{"compound": "film of Hf(0001) on Al2O3(100) (β-gallia type)", "method": "r2SCAN+rVV10 with HSE06 band edges", "electron barrier [eV]": 1.67}
{"compound": "Na3NpHf2N6", "space_group": "C2/m", "method": "r2SCAN", "energy above hull [meV/atom]": 29, "cohesive energy [eV/atom]": 5.30, "density [g/cm³]": 7.86, "formation energy with spin-orbit coupling [eV/atom]": -1.244}
{"compound": "IrPt3", "space_group": "P4/mmm", "method": "r2SCAN", "phonon-limited resistivity at 300 K [μΩ cm]": 13}
{"compound": "alpha-quartz-type GaAsO4", "space_group": "P3121", "system": "electrons", "method": "r2SCAN with spin–orbit coupling", "highest power factor over relaxation time (300 K) [×10¹⁰ W/(m K² s)]": 2.7, "highest power factor over relaxation time (600 K) [×10¹⁰ W/(m K² s)]": 7.6, "highest power factor over relaxation time (900 K) [×10¹⁰ W/(m K² s)]": 13}
{"compound": "Sr2CuZn2", "space_group": "C2/m", "method": "r2SCAN", "colour CIELAB (L*)": 86, "colour CIELAB (a*)": -1, "colour CIELAB (b*)": 6, "colour CIELAB (C*)": 6}
{"compound": "KNaTiF6", "space_group": "P4/nmm", "method": "r2SCAN+rVV10", "density [g/cm³]": 2.67, "energy above competing phases [meV/atom]": 8, "cohesive energy [eV/atom]": 4.89}
{"compound": "Y4GaN3", "space_group": "P63/mmc", "method": "r2SCAN+rVV10", "shear modulus [GPa]": 86, "Young's modulus [GPa]": 210}
{"compound": "Mn2VO5", "space_group": "C2/c", "method": "r2SCAN+U", "largest altermagnetic splitting [eV]": 0.27, "mean altermagnetic splitting [eV]": 0.080, "lead of the best altermagnetic order over the best other [meV per magnetic atom]": 3.4}
{"compound": "Au4Cu3In", "space_group": "I4/mmm", "method": "HSE06", "remark": "doubtful: it includes the strain energy of another functional's geometry", "formation energy [eV per atom]": -0.1}
{"compound": "BaFe(PO4)2", "space_group": "C2/m", "method": "HSE06", "calculated gap of one spin [eV]": 3.13}
{"compound": "high-temperature GeSe2", "system": "vacancy on the Ge sublattice, 4e position (0.17, 0.15, 0.28), grown under conditions most conducive to this defect", "method": "r2SCAN+rVV10 with HSE06 band edges", "remark": "further charges may be stable", "formation energy with Fermi level at valence band top (charge +2) [eV]": 0.62, "formation energy with Fermi level at valence band top (charge +1) [eV]": 0.73, "formation energy with Fermi level at valence band top (charge 0) [eV]": 0.89, "formation energy with Fermi level at valence band top (charge -1) [eV]": 3.02, "formation energy with Fermi level at valence band top (charge -2) [eV]": 4.73, "formation energy with Fermi level at valence band top (charge -3) [eV]": 7.86}
{"compound": "GaGeF5", "space_group": "Immm", "method": "r2SCAN", "remark": "has imaginary modes", "electronic permittivity": 2.66, "refractive index": 1.63, "birefringence": 0.069, "reflectance below the gap": 0.058, "electronic polarisability [Å³ per formula unit]": 8.44, "highest polar longitudinal frequency [cm-1]": 616}